{"formula": "monoclinic ZrV₅P₃", "sg": "P2₁/m", "xc": "DFT-r2SCAN", "mean Bader basin volume V_Bader of Zr [Å^3]": 13.7, "mean Bader basin volume V_Bader of V [Å^3]": 10.7, "mean Bader basin volume V_Bader of P [Å^3]": 18.4}
{"formula": "tetragonal Sc₂TiGa", "sg": "P4/mmm", "xc": "HSEsol", "min. optical phonon freq. at Γ (imag. as negative) [cm^-1]": 155.8}
{"formula": "KCu2H3P2O8F2", "sg": "C2/m", "xc": "DFT-r2SCAN", "energy separation to the next valence band of the same spin [eV]": 0.47}
{"formula": "cubic Rh₂NiGa", "sg": "Fm3̄m", "xc": "r2SCAN+SOC", "net spin magnetization [T]": 0.46}
{"formula": "cubic Fr₂PdCl₆", "sg": "Fm3̄m", "xc": "DFT-r2SCAN", "fixed-lattice dE_VBM/dT at 300 K [meV/K]": 0.71, "VBM ZPR (fixed lattice) [meV]": 93, "phonon-induced shift of the valence band top at T = 300 K in a fixed cell [meV]": 265}
{"formula": "orthorhombic SrSnOTe", "sg": "Pnma", "xc": "r2SCAN+rVV10", "energy separation ΔE to the next valence band [eV]": 0.13}
{"formula": "Fm-3m TiN(100) on P42/mnm SnO2(110)", "xc": "r2SCAN+rVV10 with HSE06 band edges", "remark": "this method failed a lab check: a barrier's change between two metals on one substrate", "n-type barrier height [eV]": -0.658, "p-type barrier height [eV]": 3.51}
{"formula": "cubic Pb", "sg": "Fm3̄m", "xc": "DFT-r2SCAN", "interband contribution to ε2 at 0.5 eV": 0.01, "interband contribution to ε2 at 0.75 eV": 2.2, "interband contribution to ε2 at 1 eV": 6.3, "interband contribution to ε2 at 1.25 eV": 7.2, "interband contribution to ε2 at 1.5 eV": 13, "interband contribution to ε2 at 2 eV": 28}
{"formula": "triclinic Cs₂FeBr₄", "sg": "P1̄", "xc": "r2SCAN+U+rVV10", "atomic volume [Å³ per atom]": 37.5}
{"formula": "chalcopyrite CuBSe₂", "case": "beryllium at the boron position", "xc": "a hydrogen-like model (on r2SCAN's band mass)", "remark": "a hydrogen-like estimate", "ionisation energy of the defect's deepest level with respect to the closer band edge [eV]": 0.07, "acceptor energy level EA measured from the top of the valence band [eV]": 0.07}
{"formula": "GaGe2SbTe6", "sg": "P-31c", "xc": "r2SCAN+rVV10", "largest eigenvalue of κ_lat (r2SCAN, phonon BTE, T = 300 K) [W m⁻¹ K⁻¹]": 1.70}
{"formula": "La2YPt2AgIn3", "sg": "Amm2", "xc": "DFT-r2SCAN", "plasma frequency ωp [eV]": 3.42, "root-mean-square Fermi velocity [×10⁵ m/s]": 4.75, "interconnect figure of merit ρλ [×10⁻¹⁶ Ω m²]": 22.1, "lowest plasma frequency ωp [eV]": 2.33, "ωp,max [eV]": 4.90, "ρλ product along the best axis [×10⁻¹⁶ Ω m²]": 11.2}
{"formula": "Sc2Ni3Cu", "sg": "P63/mmc", "xc": "DFT-r2SCAN", "electric field gradient asymmetry η at the copper nucleus": 0.00, "magnitude of the Cu quadrupole coupling constant [MHz]": 19.2, "highest NQR transition frequency for Cu [MHz]": 9.62}
{"formula": "SrAu2Ga2", "sg": "P4/nmm", "xc": "BEEF-vdW", "calculated bandgap [eV]": 0.00}
{"formula": "Fe5Si", "sg": "P-3m1", "xc": "DFT-r2SCAN", "Si magnetic moment [Bohr magnetons]": -0.10}
{"formula": "Ni₀.₅Ru₀.₅Si", "sg": "P2₁3", "case": "random alloy", "xc": "DFT-r2SCAN", "average first-neighbour Ru–Ru interatomic distance [angstrom]": 2.88, "mean separation between nearest-neighbor ruthenium and nickel atoms [angstrom]": 2.82, "mean separation between nearest-neighbor ruthenium and silicon atoms [angstrom]": 2.47, "average first-neighbour Ni–Ni interatomic distance [angstrom]": 2.75, "mean separation between nearest-neighbor nickel and silicon atoms [angstrom]": 2.45}